DFT results

Ti5Nb4Ga (R-3m, No. 166) by PBE → unit cell volume (hexagonal axes, Z = 3) 513.9 Å³, volume per atom 17.13 Å³
YLuF2Cl4 (C2, No. 5) by r²SCAN → unit-cell volume (16 atoms) 320.4 Å³
HfZr2S3Se3 (Cm) by r2SCAN+D3(BJ) → conventional cell volume (Z = 2) 431.0 Å³
Ni3AgN (Pm-3m, No. 221) by TM → conventional cell volume (5 atoms) 54.06 Å³
CuO (R3m) by rSCAN → conventional cell volume (hexagonal axes) 199.9 Å³, number of atoms in the cell 18
AlNbC2 (P3m1) by PET-OMat-S (machine-learned potential) → unit cell volume 97.66 Å³, number of atoms in the cell 8, volume per atom 12.21 Å³
BaSrDyNbO6 (F-43m, No. 216) by PBE → cell volume V 608.8 Å³, number of atoms in the cell 40
WO3 (Pbcm, No. 57) by PBEsol → unit cell volume 222.5 Å³, number of formula units Z 4, volume per atom 13.90 Å³
In3GaAs4 (P3m1, No. 156) by PBEsol → unit-cell volume (8 atoms) 214.5 Å³
Ti3SeS5 (P31m, No. 157) by r2SCAN+D3(BJ) → cell volume 176.1 Å³, number of atoms in the cell 9
rock-salt LuTe (Fm-3m) by r2SCAN+rVV10 → cell volume V 215.0 Å³, number of atoms in the cell 8
PtTe (Cmcm, No. 63) by PBEsol → volume of the conventional unit cell 171.2 Å³, number of formula units Z 4
NaLiTi4O8 (F-43m, No. 216) by MACE-MPA-0 (machine-learned potential) → volume of the conventional unit cell 634.5 Å³, number of atoms in the cell 56
Ta4Ru5In (P4/mmm, No. 123) by r²SCAN → cell volume V (Z = 1) 159.1 Å³
C6H10Br2HgN2S4 (P-1, No. 2) by PET-MAD-S 1.6+D3(BJ) (machine-learned potential) → unit cell volume 700.2 Å³, number of atoms in the cell 50
Hf2Fe4InAs (R-3m, No. 166) by PBE → volume of the unit cell (hexagonal axes) 342.8 Å³, number of formula units Z 3
CaPd2Cd (Fm-3m) by r²SCAN → unit-cell volume (16 atoms) 303.3 Å³
Zn4Si (I4/m, No. 87) by r²SCAN → cell volume (10 atoms) 145.8 Å³, volume per atom 14.58 Å³
TaNiSi (F-43m, No. 216) by r²SCAN → volume of the conventional unit cell (Z = 4) 178.4 Å³, volume per atom 14.87 Å³
SrSnSe3 (Pm-3m) by r²SCAN → conventional cell volume (5 atoms) 147.0 Å³
Ba3InCl3F6 (P63/m, No. 176) by r²SCAN → cell volume (Z = 2) 529.1 Å³, volume per atom 20.35 Å³
PdAg2S (Cmcm) by r²SCAN → volume of the unit cell 278.9 Å³, number of formula units Z 4
Sr2MnNbO6 (I4/mmm, No. 139) by r²SCAN → volume of the unit cell (Z = 4) 499.2 Å³, volume per atom 12.48 Å³
Si2Se3 (P1) by r2SCAN+rVV10 → conventional cell volume (20 atoms) 566.8 Å³, volume per atom 28.34 Å³
Sn2SSe3 (P-1, No. 2) by PET-OMat-S+D3(BJ) (machine-learned potential) → volume of the conventional unit cell (12 atoms) 300.6 Å³
K2ICl (P4/mmm, No. 123) by AM05 → unit-cell volume 158.9 Å³, number of formula units Z 1
Ba2O(CO3) (Fmm2, No. 42) by r²SCAN → unit-cell volume (Z = 4) 474.0 Å³
La2NiCoO6 (R-3, No. 148) by r2SCAN+U → unit-cell volume (hexagonal axes) 343.5 Å³, number of atoms in the cell 30
MoBr2Cl2 (C2/m) by vdW-DF → unit-cell volume 559.3 Å³, number of atoms in the cell 20
Ge2TeSe (Pmc21, No. 26) by r2SCAN+rVV10 → cell volume 208.4 Å³, number of formula units Z 2
simple cubic Sb by r²SCAN → unit cell volume (1 atom) 29.62 Å³
Ga (R-3m, No. 166) by PET-MAD-S 1.6 (machine-learned potential) → volume of the conventional unit cell (hexagonal axes, 36 atoms) 772.6 Å³